DFT results

According to DFT-HSE06, CoTeO4 (P21/c) has a sizes of the largest moments within atomic spheres (Co) of 2.64 μB.
According to DFT-HSE06, Cs<sub>2</sub>KCrCl<sub>6</sub> (Fm-3m) has a sizes of the largest moments within atomic spheres (Cr) of 2.76 μB.
According to DFT-HSE06, PdF<sub>5</sub> (C2/c) has a sizes of the largest moments within atomic spheres (Pd) of 0.37 μB and a sizes of the largest moments within atomic spheres (F) of 0.15 μB.